Simulation summary

Q: What does r²SCAN+rVV10 give for BiILi [R$\bar{3}$m, rhombohedral]?
A: The ΔE$_f$ is -0.8 eV/atom.

Q: What does r²SCAN give for B$_2$Ga$_2$MgO$_7$ [R32, rhombohedral]?
A: The ΔE$_f$ is -2.4 eV/atom.